First-principles data

At the MACE-MPA-0 (machine-learned potential) level, Ga$_4$N$_3$P in P3m1, trigonal shows a cell volume V (8 atoms) of 108.7 Å³ and a volume per atom of 13.59 Å³.
At the DFT (r2SCAN) level, InCu$_2$SeS$_2$ in Cc, monoclinic shows a unit cell volume of 499.9 Å³, a number of atoms in the cell of 24 and a volume per atom of 20.83 Å³.
At the DFT (r2SCAN) level, WAlB in Cmcm shows a volume of the unit cell of 138.4 Å³ and a number of formula units Z of 4.
According to DFT (PBEsol), the yttrium fluoride YF$_3$ in P6$_3$/mmc, hexagonal has a volume of the unit cell of 91.09 Å³ and a number of atoms in the cell of 8.
According to r2SCAN+U, Ni$_5$Li$_3$OF$_{11}$ in P1, triclinic has a unit-cell volume (Z = 1) of 206.8 Å³ and a volume per atom of 10.34 Å³.
According to r2SCAN+rVV10, CdZnMn2Te4 in I-42m has a conventional cell volume of 495.4 Å³ and a number of atoms in the cell of 16.
According to r2SCAN+U, the indium titanium iridium oxide InTiIrO$_5$ in P-1, triclinic has a cell volume of 185.8 Å³ and a number of formula units Z of 2.
According to CHGNet 0.3.0 (machine-learned potential), LaCo$_2$ intermetallic in P6/mmm, hexagonal has a unit cell volume of 56.08 Å³, a number of formula units Z of 1 and a volume per atom of 18.69 Å³.
According to vdW-DF-cx, YScGa intermetallic in P4/nmm, tetragonal has a unit-cell volume (6 atoms) of 139.6 Å³.
At the DFT (PBEsol) level, MnNi$_6$Cd intermetallic in P4/mmm, tetragonal shows a volume of the conventional unit cell of 92.66 Å³ and a number of atoms in the cell of 8.
At the DFT (PBEsol) level, TiNbO4 in Cmmm shows a volume of the conventional unit cell of 132.2 Å³ and a number of atoms in the cell of 12.
At the PET-MAD-S 1.6 (machine-learned potential) level, PtCu$_2$Sn$_2$ intermetallic in P-6m2, hexagonal shows a unit cell volume (Z = 1) of 91.17 Å³ and a volume per atom of 18.23 Å³.
According to MACE-MPA-0 (machine-learned potential), SnRu$_4$La$_4$GeSi$_2$ in I4mm, tetragonal has a cell volume of 545.9 Å³ and a number of formula units Z of 2.
According to PET-OMAD-S (machine-learned potential), the tin lead germanide SnPb$_3$Ge$_4$ in I-42m, tetragonal has a unit cell volume (Z = 2) of 494.2 Å³ and a volume per atom of 30.89 Å³.
At the DFT (r2SCAN) level, LiNi$_2$Cu$_3$ intermetallic in R-3m, rhombohedral shows a cell volume V (hexagonal axes, Z = 6) of 396.4 Å³ and a volume per atom of 11.01 Å³.
At the DFT (r2SCAN) level, C in Fd-3m, cubic shows a unit cell volume of 45.12 Å³, a number of atoms in the cell of 8 and a volume per atom of 5.640 Å³.